## cubic IrCaLiH6 (space group F-43m, no. 216)
PBEsol results
volume of the unit cell: 333.0 Å³
number of formula units Z: 4
volume per atom: 9.251 Å³

## cubic NF3 (space group P213, no. 198)
r2SCAN+rVV10 results
conventional cell volume (16 atoms): 222.1 Å³

## tetragonal YSr2O3F (space group P4/nmm, no. 129)
HSE06 results
conventional cell volume: 239.4 Å³
number of formula units Z: 2

## AlO(OH) (space group R3m)
optB86b-vdW results
unit cell volume (hexagonal axes, Z = 3): 95.40 Å³

## tetragonal CdSr2Cl4F2 (space group P-4m2, no. 115)
rev-vdW-DF2 results
unit-cell volume: 202.9 Å³
number of atoms in the cell: 9

## cubic Pd8Tm3Sb4 (space group Fm-3m, no. 225)
PBEsol results
volume of the unit cell (120 atoms): 2194 Å³

## cubic PtMnSr2O6 (space group Fm-3m, no. 225)
r2SCAN+U results
volume of the unit cell: 476.4 Å³
number of formula units Z: 4
volume per atom: 11.91 Å³

## cubic AlPdHf (space group F-43m, no. 216)
PBEsol results
unit cell volume (Z = 4): 231.5 Å³

## rhombohedral AlIn2YO6 (space group R3, no. 146)
PBEsol results
unit cell volume (hexagonal axes, 30 atoms): 360.0 Å³
volume per atom: 12.00 Å³

## rhombohedral GaIn8Mg6 (space group R-3, no. 148)
r2SCAN results
unit cell volume (hexagonal axes, Z = 3): 1080 Å³

## monoclinic Ta3Ru (space group P21/m, no. 11)
PET-OMat-S (machine-learned potential) results
volume of the conventional unit cell: 137.0 Å³
number of formula units Z: 2
volume per atom: 17.12 Å³

## BeZn2S2Se (space group P3m1)
PET-OMat-S (machine-learned potential) results
conventional cell volume: 116.2 Å³
number of formula units Z: 1